{"formula": "rhombohedral AuAg", "sg": "R-3m", "xc": "r2SCAN meta-GGA", "density of electronic states g(E) within roughly 0.4 eV on either side of the Fermi level [states/eV per atom]": 0.263}